{"formula": "rhombohedral Pb₃TlPt₃Cs", "sg": "R3̄m", "xc": "r2SCAN meta-GGA", "net magnetic moment [μB/formula unit]": 0.00}
{"formula": "hexagonal Ni₂In₂Te", "sg": "P6̄m2", "xc": "DFT (PBEsol)", "net magnetic moment [μB/formula unit]": 0.30}
{"formula": "orthorhombic CaNa₂Se₂", "sg": "Ima2", "xc": "r²SCAN+rVV10", "net magnetic moment [μB/formula unit]": 0.00}
{"formula": "cubic HgNa₃", "sg": "Fm3̄m", "xc": "r2SCAN meta-GGA", "net magnetic moment [μB/formula unit]": 0.00}
{"formula": "orthorhombic Sn₃Fe₂V", "sg": "Cmmm", "xc": "DFT (PBEsol)", "remark": "another spin order may be lower", "net magnetic moment [μB/formula unit]": 4.24}
{"formula": "trigonal Mo₃Zr₂NbN₆", "sg": "P3m1", "xc": "rVV10", "remark": "doubtful; another spin order may be lower", "net magnetic moment [μB/formula unit]": 0.64}
{"formula": "monoclinic W₂NdCsO₈", "sg": "C2/c", "xc": "r2SCAN meta-GGA", "remark": "4f moments left out", "net magnetic moment [μB/formula unit]": 0.00}
{"formula": "NbMoOsPt", "sg": "Pmm2", "xc": "DFT-LDA", "net magnetic moment [μB/formula unit]": 0.00}
{"formula": "tetragonal Zn₂CuMgO₄", "sg": "P4̄2m", "xc": "DFT (PBE)", "remark": "another spin order may be lower", "net magnetic moment [μB/formula unit]": 1.00}
{"formula": "orthorhombic AlZnON", "sg": "Pmc2₁", "xc": "r²SCANh", "net magnetic moment [μB/formula unit]": 0.00}
{"formula": "trigonal ZnMgTeS", "sg": "P3m1", "xc": "r²SCAN+rVV10", "net magnetic moment [μB/formula unit]": 0.00}
{"formula": "tetragonal NiCoPt₄", "sg": "P4/nmm", "xc": "DFT-LDA", "remark": "another spin order may be lower", "net magnetic moment [μB/formula unit]": 3.61}
{"formula": "hexagonal Ni₇Pt", "sg": "P6̄m2", "xc": "OFR2", "remark": "another spin order may be lower", "net magnetic moment [μB/formula unit]": 4.85}
{"formula": "orthorhombic Zn₂PbSiN₄", "sg": "Pmn2₁", "xc": "HSE06 hybrid DFT", "net magnetic moment [μB/formula unit]": 0.00}
{"formula": "Li4BN5", "sg": "P4/mmm", "xc": "DFT (PBE)", "net magnetic moment [μB/formula unit]": 0.00}
{"formula": "monoclinic LaSbO₄ (lanthanum orthoantimonate)", "sg": "P2₁/c", "xc": "r²SCAN+rVV10", "net magnetic moment [μB/formula unit]": 0.00}